Computed values

Formula, Symmetry, Functional, Remark, Total magnetic moment per formula unit [μB]
AlCo, P6̄m2, DFT (PBEsol), another spin order may be lower, 0.60